Computed values

| compound | space group | case | theory | remark | result |
|---|---|---|---|---|---|
| SrNi2Si2N | I4/mmm | +1% uniaxial strain along [100] | r²SCAN | - | unit cell dimension c 11.78 Å; density ρ 5.249 g/cc; avg. NN distance r_NN 2.073 Å; minimum distance from N to its nearest neighbors 1.727 Å; maximum first-shell bond length around nitrogen 1.727 Å; average Poisson strain -0.283 % |
| Au9InSn2 intermetallic | P-6m2 | - | r²SCAN | doubtful: two programs disagree under PBEsol | unit cell dimension c 22.32 Å |